Q: What does r2SCAN+U give for SrMg14NiO16 (P4/mmm)?
A: The isochoric heat capacity CV at T = 50 K is 32 J/(mol K), the isochoric heat capacity CV at T = 100 K is 182 J/(mol K), the isochoric heat capacity CV at T = 200 K is 470 J/(mol K), the isochoric heat capacity CV at T = 298 K is 614 J/(mol K), the isochoric heat capacity CV at T = 600 K is 742 J/(mol K) and the isochoric heat capacity CV at T = 1000 K is 778 J/(mol K).

Q: What does first-order quasi-harmonic phonons in HSE06 (with r2SCAN's k-mesh correction) give for La2NiOs3 (R-3m)?
A: The orientationally averaged CLTE at T = 300 K calculated with HSE06 is 8.7 ppm/°C, the average linear CTE (300–1000 K, HSE06) is 8.9 ppm/°C, the average Grüneisen parameter at 300 K (HSE06) is 1.91, the thermal pressure coefficient γV at 300 K calculated with HSE06 is 4.19 MPa/K, the HSE06-calculated bulk modulus in the Reuss approximation at T = 300 K is 156.2 GPa and the heat capacity at constant pressure at 300 K by HSE06 is 148.8 J/(mol K).

Q: What does r2SCAN+rVV10 give for CsNaS (P4/nmm)?
A: The isochoric heat capacity CV at T = 50 K is 31.2 J/(mol K), the isochoric heat capacity CV at T = 100 K is 54.3 J/(mol K), the isochoric heat capacity CV at T = 200 K is 68.4 J/(mol K), the isochoric heat capacity CV at T = 298 K is 71.7 J/(mol K), the isochoric heat capacity CV at T = 600 K is 74.1 J/(mol K) and the isochoric heat capacity CV at T = 1000 K is 74.4 J/(mol K).

Task: estimate the DFT-r2SCAN result for TaNbRhCu (Pmmm).
Answer: E_hull 100 meV/atom, cohesion energy 6.13 eV/atom, total density of states (TDOS) at EF 0.72 per eV per atom, γ_bare 6.84 mJ/(mol K²), ρ 12.07 g/cm3 and formation enthalpy with spin-orbit coupling -0.204 eV/atom

Task: estimate the DFT-r2SCAN result for CuCoIrS4 (Imma).
Answer: E_hull 6 meV/atom, cohesion energy 4.44 eV/atom, total density of states (TDOS) at EF 0.64 per eV per atom, γ_bare 10.57 mJ/(mol K²), ρ 6.54 g/cm3 and formation enthalpy with spin-orbit coupling -0.502 eV/atom

Task: estimate the DFT-r2SCAN result for YRuGe2 (Immm).
Answer: E_hull 58 meV/atom, cohesion energy 5.21 eV/atom, total density of states (TDOS) at EF 0.57 per eV per atom, γ_bare 5.40 mJ/(mol K²) and ρ 7.36 g/cm3

Q: What does DFT-r2SCAN give for Nb4Mo2Ga3C3 (C2/c)?
A: The cohesion energy is 6.15 eV/atom, the total density of states (TDOS) at EF is 0.45 per eV per atom, the γ_bare is 12.6 mJ/(mol K²) and the ρ is 7.98 g/cm3.

Q: What does r2SCAN, quasi-harmonic to first order, at constant pressure, with the electrons' part, if any give for MnCrSe2 (C2/m)?
A: The r2SCAN isobaric heat capacity at 300 K is 98.0 J/(mol K).

Q: What does DFT-r2SCAN give for Sc2CuIn (Fm-3m)?
A: The E_hull is 72 meV/atom, the cohesion energy is 3.96 eV/atom, the total density of states (TDOS) at EF is 0.59 per eV per atom, the γ_bare is 5.60 mJ/(mol K²) and the ρ is 5.59 g/cm3.

Q: What does DFT-r2SCAN give for YCo4Al8 (I4/mmm)?
A: The E_hull is 47 meV/atom, the cohesion energy is 4.45 eV/atom, the total density of states (TDOS) at EF is 0.37 per eV per atom, the γ_bare is 11.2 mJ/(mol K²) and the ρ is 4.90 g/cm3.

Q: What does DFT-r2SCAN give for PdPt4Sb2 (P4/mmm)?
A: The E_hull is 57 meV/atom, the cohesion energy is 4.83 eV/atom, the total density of states (TDOS) at EF is 0.46 per eV per atom, the γ_bare is 7.56 mJ/(mol K²), the ρ is 15.15 g/cm3 and the formation enthalpy with spin-orbit coupling is -0.230 eV/atom.

Q: What does DFT-r2SCAN give for Mg2TaPt3 (P4/mmm)?
A: The E_hull is 16 meV/atom, the cohesion energy is 5.56 eV/atom, the total density of states (TDOS) at EF is 0.40 per eV per atom, the γ_bare is 5.64 mJ/(mol K²), the ρ is 14.34 g/cm3 and the formation enthalpy with spin-orbit coupling is -0.796 eV/atom.

Q: What does DFT-r2SCAN give for VWRu2 (P4/mmm)?
A: The E_hull is 88 meV/atom, the cohesion energy is 6.42 eV/atom, the total density of states (TDOS) at EF is 0.58 per eV per atom, the γ_bare is 5.48 mJ/(mol K²), the ρ is 12.9 g/cm3 and the formation enthalpy with spin-orbit coupling is -0.106 eV/atom.

Task: estimate the DFT-r2SCAN result for Sc2InGe2 (P4/mbm).
Answer: E_hull 70 meV/atom, cohesion energy 4.29 eV/atom, total density of states (TDOS) at EF 0.53 per eV per atom, γ_bare 6.30 mJ/(mol K²) and ρ 5.88 g/cm3

Q: What does DFT-r2SCAN give for Li2Si2O5 (Ccc2)?
A: The 50 K vibrational entropy is 5.4 J/(mol K), the 100 K vibrational entropy is 22.5 J/(mol K), the 200 K vibrational entropy is 71.1 J/(mol K), the 298 K vibrational entropy is 119.7 J/(mol K), the 600 K vibrational entropy is 238.5 J/(mol K) and the 1000 K vibrational entropy is 342.0 J/(mol K).
In experiments on it, the standard entropy is 126 J/(mol K) (orthorhombic, 298 K).

Q: What does DFT-r2SCAN give for Sm2O2Te (I4/mmm)?
A: The 50 K vibrational entropy is 20.0 J/(mol K), the 100 K vibrational entropy is 55.5 J/(mol K), the 200 K vibrational entropy is 110.5 J/(mol K), the 298 K vibrational entropy is 151.5 J/(mol K), the 600 K vibrational entropy is 231.5 J/(mol K) and the 1000 K vibrational entropy is 294.0 J/(mol K).

Task: estimate the r2SCAN+rVV10 result for Gd3GaCl3 (Pm-3m).
Answer: E_hull 8 meV/atom, cohesion energy 4.61 eV/atom, total density of states (TDOS) at EF 0.22 per eV per atom, γ_bare 3.57 mJ/(mol K²) and ρ 5.95 g/cm3

Q: What does PBEsol+DMFT give for AuCoSe2 (P63/mmc)?
A: The γel is 1.864 mJ/(mol K²).

Task: estimate the r2SCAN+rVV10 result for amorphous Pb0.5Ba0.35Bi0.15O1.07 (remark: a learned potential made the glass).
Answer: S_vib at T = 300 K 4.15 k_B per atom and energy of zero-point motion 39.9 meV/atom

Q: What does r2SCAN+U give for ilmenite-type NiMnO3 (R-3)?
A: The 50 K vibrational entropy is 2.0 J/(mol K), the 100 K vibrational entropy is 11.5 J/(mol K), the 200 K vibrational entropy is 42.0 J/(mol K), the 298 K vibrational entropy is 73.0 J/(mol K), the 600 K vibrational entropy is 145.0 J/(mol K) and the 1000 K vibrational entropy is 205.5 J/(mol K).

Q: What does DFT-r2SCAN give for SrGaF6 (Fm-3m)?
A: The E_hull is 187 meV/atom, the cohesion energy is 4.13 eV/atom, the total density of states (TDOS) at EF is 1.35 per eV per atom, the γ_bare is 25.36 mJ/(mol K²) and the ρ is 2.85 g/cm3.

Task: estimate the r2SCAN+rVV10 result for Cs2AgInAt6 (Fm-3m).
Answer: E_hull 30 meV/atom, total density of states (TDOS) at EF 0.16 per eV per atom, γ_bare 3.8 mJ/(mol K²), ρ 6.55 g/cm3 and formation enthalpy with spin-orbit coupling -0.770 eV/atom

Q: What does PBEsol+DMFT give for the (11-20) surface of SrPdSb (P-6m2) (6.8 Å film)?
A: The γel is 7.293 mJ/(mol K²).

Task: estimate the DFT-r2SCAN result for Sc4BiSb2Se (P2/m).
Answer: E_hull 33 meV/atom, cohesion energy 4.46 eV/atom, total density of states (TDOS) at EF 0.30 per eV per atom, γ_bare 5.68 mJ/(mol K²), ρ 5.99 g/cm3 and formation enthalpy with spin-orbit coupling -1.204 eV/atom

Task: estimate the PBEsol+DMFT result for TaMn2Ga (P4/mmm) (+3.6% biaxial strain in the (001) plane).
Answer: γel 38.232 mJ/(mol K²)

Q: What does DFT-r2SCAN give for YAg2Zn (Cmcm)?
A: The E_hull is 86 meV/atom, the cohesion energy is 3.08 eV/atom, the total density of states (TDOS) at EF is 0.61 per eV per atom, the γ_bare is 5.76 mJ/(mol K²) and the ρ is 7.58 g/cm3.

Q: What does PET-MAD, harmonic, at constant volume, on a structure that the potential relaxed and DFT didn't give for BiAuSc2O6 (Cm)?
A: The MLIP harmonic CV(298 K) is 199 J/(mol K).

Q: What does DFT-r2SCAN give for Pt6Ga8Al (R-3)?
A: The E_hull is 22 meV/atom, the cohesion energy is 4.72 eV/atom, the total density of states (TDOS) at EF is 0.21 per eV per atom, the γ_bare is 7.3 mJ/(mol K²), the ρ is 11.92 g/cm3 and the formation enthalpy with spin-orbit coupling is -0.671 eV/atom.

Q: What does DFT-r2SCAN give for Ca3Np2PuN6 (C2/m)?
A: The E_hull is 0.0 meV/atom, the cohesion energy is 5.41 eV/atom, the total density of states (TDOS) at EF is 0.31 per eV per atom, the γ_bare is 8.8 mJ/(mol K²), the ρ is 8.44 g/cm3 and the formation enthalpy with spin-orbit coupling is -1.521 eV/atom.

Q: What does DFT-r2SCAN give for ThPdPH (P-6m2)?
A: The E_hull is 0.0 meV/atom, the cohesion energy is 5.02 eV/atom, the total density of states (TDOS) at EF is 0.14 per eV per atom, the γ_bare is 1.32 mJ/(mol K²), the ρ is 9.85 g/cm3 and the formation enthalpy with spin-orbit coupling is -1.075 eV/atom.

Task: estimate the DFT-r2SCAN result for marcasite-type OsP2.
Answer: 50 K vibrational entropy 2.4 J/(mol K), 100 K vibrational entropy 12.6 J/(mol K), 200 K vibrational entropy 38.4 J/(mol K), 298 K vibrational entropy 61.2 J/(mol K), 600 K vibrational entropy 108.0 J/(mol K) and 1000 K vibrational entropy 145.2 J/(mol K)
Experimentally, it has a standard entropy of 84 J/(mol K) (298 K).

Q: What does DFT-r2SCAN give for bcc Cu?
A: The E_hull is 35 meV/atom, the cohesion energy is 3.86 eV/atom, the total density of states (TDOS) at EF is 0.30 per eV per atom, the γ_bare is 0.70 mJ/(mol K²) and the ρ is 9.19 g/cm3.
As measured, Cu (Fm-3m) has a cohesive energy of 3.48 eV per atom (0 K) and a Sommerfeld coefficient of 0.7 mJ/(mol K²) (low temperature). As measured, Cu (fcc, Fm-3m) has a density of 8.92 g/cm³ (298 K).